Compound & Space group & Method & Result \\
\hline
ScNiO$_{2}$ & No. 166 & r²SCAN+U & unit cell volume (hexagonal axes) 153.7 Å³; number of formula units Z 3 \\
KCsGeCl$_{6}$ & No. 216 & PET-OMat-S (machine-learned potential) & unit cell volume 1103 Å³; number of atoms in the cell 36 \\
SnAl$_{2}$ZnAs$_{4}$ & No. 121 & HSE & unit cell volume 386.6 Å³; number of formula units Z 2; volume per atom 24.16 Å³ \\
HfWSiGe$_{3}$ & No. 5 & GGA-PBEsol & conventional cell volume (12 atoms) 188.5 Å³ \\
vacancy-ordered double perovskite Rb2PtCl6 & Fm-3m & r²SCAN & cell volume (Z = 4) 989.7 Å³ \\
Ag$_{2}$Sr & No. 74 & OFR2 & unit-cell volume (Z = 4) 296.5 Å³ \\
Ga$_{2}$Pt$_{3}$Pd$_{3}$ & No. 69 & GGA-PBE & unit-cell volume 485.9 Å³; number of formula units Z 4 \\
Cr$_{2}$LiK$_{3}$O$_{8}$ & No. 164 & GGA-PBE & volume of the conventional unit cell 217.9 Å³; number of formula units Z 1; volume per atom 15.56 Å³ \\
GaAu$_{2}$Si$_{2}$ & No. 25 & r²SCAN & volume of the unit cell (5 atoms) 97.80 Å³ \\
Te$_{4}$AsP$_{3}$Se$_{2}$ & No. 8 & r²SCAN+D4+SOC & unit cell volume (20 atoms) 519.9 Å³; volume per atom 25.99 Å³ \\
Heusler Ga$_{2}$RhLi & - & SG4 & unit cell volume (Z = 4) 214.7 Å³ \\
ordered Mg$_{2}$Si$_{0.5}$Ge$_{0.5}$ & No. 123 & SevenNet-l3i5 (machine-learned potential) & unit-cell volume (6 atoms) 130.0 Å³ \\